Calculated properties

Within PBEsol, the (010) face of ordered In0.5Sc0.5N (space group Pna21) (7.0 Å thick film) is found to have an E_vac − E_VBM of 4.40 eV.

CaAg4Zn8 (space group I4/mmm) was studied in a learned potential, quasi-harmonic to first order, on a structure that the potential relaxed and DFT didn't, where its orientationally averaged coefficient of linear thermal expansion α at 300 K from a machine-learned interatomic potential equals 22.1 ppm/°C, its average Grüneisen parameter at 300 K from a machine-learning potential equals 2.18, its constant-volume temperature derivative of pressure at 300 K from a machine-learned force field equals 5.30 MPa/K, its linear thermal expansion coefficient along the a axis at 300 K from a machine-learning potential equals 20.3 ppm/°C, its MLIP-predicted axial thermal expansion coefficient αb at 300 K equals 20.3 ppm/°C and its coefficient of linear thermal expansion parallel to c at 300 K (machine learning force field) equals 25.7 ppm/°C.

Within SevenNet-l3i5+D3(BJ) (machine-learned potential), KAlZr2O6 (space group Amm2) is found to have a wavenumber of the lowest-lying optical phonon at the Brillouin zone centre (negative if imaginary) of 41.99 cm-1.

Cd3SeTe2 (space group Imm2) was studied in SevenNet-l3i5 (machine-learned potential), where its mean atomic volume equals 34.2 A^3/atom.

Li4BN2Cl (space group P4/mmm) was studied in r2SCAN, where its low-frequency dielectric constant equals 6.1.

Within HSE06, Ba3In2O5Te (space group P4/mmm) is found to have a theoretical Eg of 0.69 eV.

A 2D sheet of boron nitride (BN) (space group P-6m2) (layer number N = 1) was studied in r2SCAN+rVV10, where its cleaving energy equals 0.36 J/m².

Within r2SCAN+U, niobyl phosphate (NbO(PO4)) (space group P4/n) is found to have a net magnetization of 0.00 Bohr magnetons per atom.

Within PBE, ordered Mg0.5Zn0.5O (space group P4/mmm) (-1.2% biaxial strain parallel to (001)) (remark: doubtful) is found to have a directional harmonic mean hole mass ⟨1/mh*⟩⁻¹ of 0.945 m_e.

Within r2SCAN, ordered CaMg1.5Zn0.5 (space group P63/mmc) is found to have a density of 2.35 g/cm3, an energy above the convex hull of competing phases of 19 meV atom⁻¹, an E_coh per atom of 1.95 eV/atom and a density of states at the Fermi energy of 0.56 per eV per atom.

Within r2SCAN, cubic RbCdF3 (space group Pm-3m) is found to have a net magnetization of 0.00 Bohr magnetons per atom.

Within HSE06, GaSn2Br5 (space group Pbcn) is found to have a theoretical minimum vertical gap between the valence and conduction bands of 3.13 eV.